DFT results

According to r²SCAN, K2U3Te4O18 in P-1 has an E above hull of 0.0 meV per atom, an E_coh per atom of 5.15 eV per atom, a theoretical density of 6.10 g/cm3 and a formation energy E_f calculated with spin–orbit coupling (SOC) of -2.252 eV per atom. At the r²SCAN level, La2O2ICl in P4mm shows an E above hull of 23 meV per atom, an E_coh per atom of 5.95 eV per atom, a theoretical density of 5.62 g/cm3 and a formation energy E_f calculated with spin–orbit coupling (SOC) of -3.266 eV per atom. At the r2SCAN+rVV10 level, LiAgSr2Br6 in R3 shows an E above hull of 53 meV per atom, an E_coh per atom of 3.60 eV per atom and a theoretical density of 4.20 g/cm3. At the r²SCAN level, barium yttrium oxide in Pnma, #62 shows an E above hull of 0.0 meV per atom, an E_coh per atom of 6.68 eV per atom and a theoretical density of 5.77 g/cm3. In the lab, LuGaO3 (phase not stated) shows a density of 8.8 g/cm³. According to r²SCAN, lutetium gallium oxide (LuGaO3) in P6_3/mmc, #194 has an E above hull of 36 meV per atom, an E_coh per atom of 6.11 eV per atom and a theoretical density of 8.16 g/cm3. At the r²SCAN level, lanthanum gadolinium oxide (La3Gd5O12) in I2_12_12_1, #24 shows an E above hull of 14 meV per atom, an E_coh per atom of 6.99 eV per atom and a theoretical density of 6.94 g/cm3. At the r2SCAN+U level, potassium plutonium chloride (KPuCl5) in C2/c, #15 shows an E above hull of 39 meV per atom and a theoretical density of 3.17 g/cm3. According to r²SCAN, barium gallium iridium oxide (Ba20Ga5Ir7O44) in Pm, #6 has an E above hull of 0.0 meV per atom, an E_coh per atom of 5.31 eV per atom, a theoretical density of 7.00 g/cm3 and a formation energy E_f calculated with spin–orbit coupling (SOC) of -2.293 eV per atom. According to r2SCAN+rVV10, potassium copper phosphide (K5CuP2) in R-3m, #166 has an E above hull of 0.0 meV per atom, an E_coh per atom of 2.38 eV per atom and a theoretical density of 2.35 g/cm3. According to r2SCAN+rVV10, rubidium sodium titanium sulfide (RbNaTiS3) in Cmcm, #63 has an E above hull of 18 meV per atom, an E_coh per atom of 4.23 eV per atom and a theoretical density of 2.73 g/cm3. According to r2SCAN+rVV10, Mo2Se3S in P-6m2, #187 has an E above hull of 9 meV per atom, an E_coh per atom of 4.67 eV per atom and a theoretical density of 6.39 g/cm3. According to r²SCAN, AgInSe2O8 in C2/m, #12 has an E above hull of 1 meV per atom, an E_coh per atom of 3.64 eV per atom and a theoretical density of 4.82 g/cm3. According to r2SCAN+rVV10, AlN2H6I3 in C2/m, #12 has an E above hull of 32 meV per atom, an E_coh per atom of 3.26 eV per atom, a theoretical density of 3.58 g/cm3 and a formation energy E_f calculated with spin–orbit coupling (SOC) of -0.611 eV per atom. At the r²SCAN level, cesium titanium fluoride (CsTiF5) in Immm, #71 shows an E above hull of 72 meV per atom, an E_coh per atom of 4.94 eV per atom and a theoretical density of 2.98 g/cm3. According to r2SCAN+rVV10, sodium barium silver antimonide (Na2BaAg2Sb2) in R-3m, #166 has an E above hull of 5 meV per atom, an E_coh per atom of 2.98 eV per atom, a theoretical density of 5.57 g/cm3 and a formation energy E_f calculated with spin–orbit coupling (SOC) of -0.630 eV per atom. At the r²SCAN level, Cs2RbAl3F12 in R-3m shows an E above hull of 0.0 meV per atom, an E_coh per atom of 4.96 eV per atom and a theoretical density of 3.98 g/cm3.